Simulation summary

crystal & space group & functional & result \\
\hline
α-lithium orthoborate & - & r2SCAN+D4 & unit cell volume 238.3 Å³; number of formula units Z 4; volume per atom 8.510 Å³ \\
MnU2 & P6/mmm & DFT (r2SCAN) & unit cell volume (Z = 1) 51.57 Å³ \\